Calculated properties

According to r²SCAN+rVV10, orthorhombic SiClF3 (chlorotrifluorosilane) (Cmc2_1) has a cell volume V of 341.4 Å³ and a number of formula units Z of 4.

According to DFT-r2SCAN, tetragonal CuW8Si15 (P4mm) has a cell volume V (Z = 1) of 322.3 Å³.

At the SevenNet-0 (machine-learned potential) level, rhombohedral Au5AgCo (R3m) shows a cell volume (hexagonal axes, 21 atoms) of 361.4 Å³ and a volume per atom of 17.21 Å³.

At the MACE-MPA-0 (machine-learned potential) level, orthorhombic GaZn3Ti2 (Pmm2) shows a unit cell volume (6 atoms) of 91.16 Å³.

At the DFT (LDA) level, cubic GeSiO4 (F-43m) shows a unit-cell volume (24 atoms) of 438.1 Å³.

According to DFT-r2SCAN, tetragonal RuPrSi (P4/nmm) has a unit cell volume of 125.9 Å³, a number of formula units Z of 2 and a volume per atom of 20.98 Å³.

According to revTPSS, cubic PbNi3 (Pm-3m) has a unit cell volume (Z = 1) of 52.11 Å³ and a volume per atom of 13.03 Å³.

At the DFT (LDA) level, rhombohedral AlYLu2O6 (R-3) shows a unit cell volume (hexagonal axes, 30 atoms) of 356.5 Å³ and a volume per atom of 11.88 Å³.